formula & symmetry & method & result \\
\hline
In$_{2}$Al$_{2}$PSbAs$_{2}$ & Cmm2 & DFT (PBEsol) & unit-cell volume (16 atoms) 419.1 Å³ \\
MgCa & Pm-3m & hybrid DFT (HSE06) & unit-cell volume 63.28 Å³; number of atoms in the cell 2 \\
BiP$_{3}$S$_{6}$ & P2$_{1}$/m & r2SCAN+D3(BJ) & unit-cell volume 437.9 Å³; number of atoms in the cell 20; volume per atom 21.90 Å³ \\
RbScTe$_{2}$ & R-3m & DFT (LDA) & unit-cell volume (hexagonal axes) 376.4 Å³; number of formula units Z 3; volume per atom 31.37 Å³ \\